Calculated properties

Mo3Co on amorphous HfSiO4 was studied in r2SCAN with HSE06 band edges (remark: a learned potential made the glass; doubtful), where its p-type SBH equals 4.571 eV.